compound & symmetry & theory & remark & direct absorption edge (α = 1 μm⁻¹) [eV] & calculated absorption onset relative to the band gap [eV] & direct absorption edge (α = 10 μm⁻¹) [eV] & α at 589 nm (direct transitions only) [per μm] & maximum theoretical PV efficiency for a 0.5-micrometer-thick absorber (direct absorption only) [%] \\
\hline
C3H10Mn2N2Se2 & Cmc21 & r2SCAN+rVV10 shifted to the HSE06 gap & - & 4.11 & 0.12 & 4.41 & 0.00 & 0.0 \\
C$_3$H$_{14}$AgClN$_6$OS$_3$ & P$\bar{1}$ & r2SCAN+rVV10 shifted to the HSE06 gap & - & 4.15 & 0.04 & 4.59 & 0.00 & 0.0 \\
BeTl$_2$Cl$_4$ & P2$_1$/m & r2SCAN+rVV10 shifted to the HSE06 gap & - & 4.66 & 0.09 & 5.15 & 0.00 & 0.0 \\
AlCdTlF$_6$ & Imma & r2SCAN shifted to the HSE06 gap & - & 6.22 & 0.20 & 6.32 & 0.00 & 0.0 \\
C$_{24}$H$_{24}$BN & I$\bar{4}$2m & r2SCAN+rVV10 shifted to the HSE06 gap & - & 4.86 & 0.06 & 4.88 & 0.00 & 0.0 \\
C$_{14}$H$_{14}$N$_2$Na$_2$O$_5$ & Pc & r2SCAN+rVV10 shifted to the HSE06 gap & - & 3.77 & 0.09 & 4.03 & 0.00 & 0.3 \\
MnSrF$_6$ & P$\bar{3}$1c & r2SCAN+U shifted to the HSE06 gap & - & 5.79 & 0.10 & 6.43 & 0.00 & 0.0 \\
olivine-type MgLiAsO$_4$ & - & r2SCAN shifted to the HSE06 gap & - & 6.16 & 0.37 & 6.72 & 0.00 & 0.0 \\
NaLi2AsS4 & Pmn21 & r2SCAN shifted to the HSE06 gap & - & 3.70 & 0.34 & 4.04 & 0.00 & 0.6 \\
NpY$_2$O$_6$ & P4$_2$/mnm & r2SCAN shifted to the HSE06 gap & - & 3.83 & 0.11 & 4.72 & 0.00 & 0.2 \\
C$_{18}$H$_{14}$ClNO$_3$ & P2$_1$ & r2SCAN+rVV10 shifted to the HSE06 gap & - & 4.38 & 0.02 & 4.52 & 0.00 & 0.0 \\
SnNiLi$_2$O$_4$ & I$\bar{4}$m2 & r2SCAN+U shifted to the HSE06 gap & - & 4.15 & 0.61 & 5.15 & 0.00 & 0.0 \\
Na$_2$SnGe$_2$O$_8$H$_2$ & P$\bar{1}$ & r2SCAN shifted to the HSE06 gap & - & 5.18 & 0.34 & 5.93 & 0.00 & 0.0 \\
scheelite lithium yttrium fluoride & - & r2SCAN shifted to the HSE06 gap & - & 10.36 & 0.03 & 10.41 & 0.00 & 0.0 \\
24R-zinc(II) sulfide & - & r2SCAN shifted to the HSE06 gap & - & 3.42 & 0.03 & 4.61 & 0.00 & 1.6 \\
C10H14CdN4O4 & P-1 & r2SCAN+rVV10 shifted to the HSE06 gap & - & 6.02 & 0.03 & 6.24 & 0.00 & 0.0 \\
GaCuLaSrO$_5$ & Cm & r2SCAN shifted to the HSE06 gap & - & 3.70 & 0.68 & 3.78 & 0.00 & 0.4 \\
ZnTbCsSe$_3$ & Cmcm & r2SCAN+rVV10 shifted to the HSE06 gap & 4f levels left out & 3.13 & 0.15 & 3.69 & 0.00 & 3.0 \\
Cs2PtTeO6 & P-3m1 & r2SCAN shifted to the HSE06 gap & - & 4.82 & 0.24 & 4.86 & 0.00 & 0.0 \\
VTaBaO$_6$ & P3 & r2SCAN shifted to the HSE06 gap & - & 4.22 & 0.13 & 4.34 & 0.00 & 0.0 \\
NaMn$_6$P$_7$O$_{24}$ & P2$_1$/m & r2SCAN+U shifted to the HSE06 gap & - & 6.18 & 1.17 & 7.61 & 0.00 & 0.0 \\
C$_9$H$_8$F$_7$NSi & P$\bar{1}$ & r2SCAN+rVV10 shifted to the HSE06 gap & - & 4.06 & 0.18 & 5.35 & 0.00 & 0.0 \\
C17H20O & Cc & r2SCAN+rVV10 shifted to the HSE06 gap & - & 4.56 & 0.05 & 5.60 & 0.00 & 0.0 \\
BiLi$_6$KO$_6$ & R$\bar{3}$m & r2SCAN shifted to the HSE06 gap & - & 3.77 & 0.53 & 4.07 & 0.00 & 0.3 \\
orthorhombic-I ZrO2 & Pbca & r2SCAN shifted to the HSE06 gap & - & 5.25 & 0.08 & 5.97 & 0.00 & 0.0 \\
C$_{20}$H$_{26}$N$_{10}$O$_{14}$ & P$\bar{1}$ & r2SCAN+rVV10 shifted to the HSE06 gap & - & 2.97 & 0.02 & 3.03 & 0.00 & 5.0 \\
Eu$_5$SiO$_4$Cl$_6$ & C2/c & r2SCAN shifted to the HSE06 gap & - & 3.48 & 0.36 & 3.68 & 0.00 & 1.4 \\
CuCdCl4 & C2/c & r2SCAN+rVV10 shifted to the HSE06 gap & - & 3.01 & 0.03 & 3.95 & 0.00 & 4.0 \\
goosecreekite (CaAl$_2$Si$_6$O$_{16}$·5H$_2$O) & - & r2SCAN shifted to the HSE06 gap & - & 7.73 & 0.64 & 8.87 & 0.00 & 0.0 \\
Ca2MnAsO6 & P21/m & r2SCAN+U shifted to the HSE06 gap & - & 3.13 & 0.29 & 3.94 & 0.00 & 2.8 \\
MnLiCsSe$_2$ & I$\bar{4}$m2 & r2SCAN+rVV10 shifted to the HSE06 gap & - & 3.63 & 0.41 & 3.87 & 0.00 & 0.7 \\
Ga$_4$BaO$_7$ & Pmn2$_1$ & r2SCAN shifted to the HSE06 gap & - & 4.65 & 0.07 & 5.35 & 0.00 & 0.0 \\